First-principles data

Formula & System & Theory & Energy of cleavage [J/m2] \\
\hline
rhombohedral graphite (carbon) & free-standing 2D crystal, number of layers: 2 & DFT-LDA & 0.2 \\